Computed values

Within PET-MAD-S 1.6 (machine-learned potential), Li2CsP (R-3m) is found to have a volume of the unit cell (hexagonal axes, Z = 3) of 304.9 Å³.
Mg7SiN6 (Ibam) was studied in r2SCAN, where its volume of the unit cell (Z = 4) equals 633.4 Å³.
Within PET-OMAD-S+D3(BJ) (machine-learned potential), silver tetrachloroaluminate (I-4) (remark: doubtful: it relaxed to a cell whose proportions differ from the given one's by over 8%) is found to have a volume of the unit cell of 299.6 Å³ and a number of formula units Z of 2.
TaCoGe (F-43m) was studied in SevenNet-0 (machine-learned potential), where its volume of the unit cell equals 190.5 Å³ and its number of formula units Z equals 4.
InAs3O9 (P21/c) was studied in HSEsol, where its volume of the unit cell (52 atoms) equals 854.4 Å³ and its volume per atom equals 16.43 Å³.
Within PBEsol, HfNi3PtSi (P3m1) is found to have a volume of the unit cell (Z = 2) of 158.9 Å³.
Sr2Br3 (R3) was studied in HSEsol, where its volume of the unit cell (hexagonal axes) equals 1110 Å³ and its number of atoms in the cell equals 30.
Within HSE06, InBa (I4/mmm) is found to have a volume of the unit cell of 604.2 Å³, a number of formula units Z of 8 and a volume per atom of 37.76 Å³.